DFT results

Compound; Space group; Method; Result
Zn3CuTa2; P6_3/mmc; r²SCAN; "CIE L* 77; CIELAB a* 2; color parameter b* 4; CIE 1976 a,b chroma 5"
TaPb5Sb3O15; P3m1; GGA-PBEsol; mean atomic volume 13.4 Å³/atom